{"formula": "Ca4SbI5", "sg": "C2/m", "xc": "hybrid DFT (HSE06)", "calculated energy gap [eV]": 2.2}
{"formula": "Ca2Sb2S5(10-1) slab", "sg": "P21/c", "case": "top layer Ca, then S, from the bulk band edges", "xc": "r²SCAN+rVV10", "E_vac − E_CBM [eV]": 2.7}